Simulation summary

We ran r²SCAN on the C–In complex (C_O–In_Hf) in monoclinic HfO2 and found that its ΔE relative to the closest pair (lowest found, q = -3, d = 4.6 Å) is 0.10 eV and its ΔE relative to the closest pair (lowest found, q = -3, d = 4.92 Å) is 0.08 eV.